formula  symmetry  theory  result
RbPbF₃ (rubidium lead fluoride)  Pnma  DFT-HSE06  conventional cell volume 424.4 Å³; number of formula units Z 4
Mg₄SSeTe₂  I4/mmm  DFT-PBE  conventional cell volume 742.1 Å³; number of formula units Z 4
CaO (quicklime)  P4₂/mnm  DFT-PBEsol  conventional cell volume (8 atoms) 143.9 Å³
Sn₁₆SeS₃₁  R3m  r2SCANh  conventional cell volume (hexagonal axes) 3397 Å³; number of atoms in the cell 144